Sn-site Ru (Ru_Sn) in rock-salt tin selenide (1/16 substitution) was studied in r2SCAN meta-GGA, where its calculated energy gap between occupied and unoccupied states equals 0.000 eV.

Within r2SCAN+rVV10, NaAg2SbCl6 in R3 is found to have a shortest Ag–Cl bond length of 2.60 Å, a shortest Sb–Cl bond length of 2.62 Å and a shortest Na–Cl bond length of 2.75 Å.

LaEu3V4O16 in C222, no. 21 was studied in r2SCAN meta-GGA, where its La-site V_zz equals -2.53 ×10²¹ V/m², its η_Q(La) equals 0.59, its magnitude of e²qQ/h at the La site equals 12.6 MHz and its highest La NQR frequency equals 2.60 MHz.

In the lab, ZrSi (Pnma) shows a density of 5.65 g/cm³ (FeB type, x-ray). FeB-type zirconium monosilicide was studied in r2SCAN meta-GGA, where its mass per unit volume equals 5.61 g/cc, its energy relative to the most stable decomposition products equals -102 meV per atom, its E_coh per atom equals 6.16 eV atom⁻¹ and its total DOS at the Fermi energy equals 0.22 per eV per atom.

Within r2SCAN+rVV10 shifted to the HSE06 gap, (NO)(IF5)(NO3) in P-1 is found to have a refractive index at 589 nm for light polarized at 49° to a of 1.68, a n (λ = 589 nm, E at 25° to c) of 1.78 and a refractive index at 589 nm for light polarized at 43° to a of 1.99.

Within r2SCAN meta-GGA, ScMgCu4Zn2 in P4/mmm is found to have a Sc-site V_zz of -0.75 ×10²¹ V/m², a η_Q(Sc) of 0.00, a magnitude of e²qQ/h at the Sc site of 3.97 MHz, a highest Sc NQR frequency of 0.851 MHz, a Mg-site V_zz of 0.38 ×10²¹ V/m² and a η_Q(Mg) of 0.00.

huntite-type CeFe3(BO3)4 was studied in r2SCAN+U, where its highest magnetic moment on any atom equals 4.03 μB, its magnetization equals 0.00 T and its FM stabilisation energy against the most favourable competing order equals -17 meV per magnetic atom.

C12H12N2O2S2 in P21/c, no. 14 was studied in r2SCAN+rVV10, where its energy offset between the first and second valence bands equals 0.00 eV.

Within PBEsol+DMFT, LaCrSi2 in Cmcm, no. 63 (remark: not the ground state) is found to have a maximum PM-phase persistent d-shell moment of 3.158 μB and a max. instantaneous d moment of 3.504 μB.

Within r2SCAN meta-GGA, TaNb3Mo in P-1, no. 2 is found to have a 450 nm reflectance of 56 %, a 550 nm reflectance of 55 %, a 633 nm reflectance of 58 % and a 650 nm reflectance of 58 %.

Within r2SCAN+rVV10, Ag4Sb3Te8 in C2/m, no. 12 is found to have a plasma frequency ω_p of 3.38 eV, a root-mean-square Fermi velocity of 5.66 ×10⁵ m/s, a ρλ of 26.3 ×10⁻¹⁶ Ω m², a minimum plasma frequency of 3.20 eV, a max. plasma freq. of 3.50 eV and a resistivity × MFP along the best axis of 24.8 ×10⁻¹⁶ Ω m².

Sc5RhIr4 in P4/mmm was studied in r2SCAN meta-GGA, where its imaginary part of the interband dielectric function at 3 eV equals 6.2 and its imaginary part of the interband dielectric function at 5 eV equals 20.

Within r2SCAN+U+rVV10 shifted to the HSE06 gap, V(BF4)2 in C2/m, no. 12 is found to have an E_onset (direct absorption, α = 1/μm) of 5.14 eV, a calculated energy difference ΔE (absorption onset minus band gap) of 0.05 eV, an E_onset (direct absorption, α = 10/μm) of 9.62 eV, an optical absorption coefficient for vertical transitions at a wavelength of 589 nm of 0.00 per μm and a theoretical maximum power conversion efficiency of a 0.5 μm thick solar cell from direct absorption of 0.0 %.

Within r2SCAN+rVV10, Be4W2H12C3O8F4 in Cmc21, no. 36 is found to have an enthalpy of formation of -1.66 eV atom⁻¹.

CaPtH3 in C2/c, no. 15 was studied in r2SCAN meta-GGA, where its enthalpy of formation equals -0.65 eV atom⁻¹.

Within r2SCAN with HSE06 band edges, an Y vacancy (V_Y) in LuYO2(O2) in Cm, no. 8 (remark: further charges may be stable) is found to have a triple acceptor level (2−/3−) above E_v of 2.42 eV and a triple acceptor level (2−/3−) below E_c of 3.43 eV.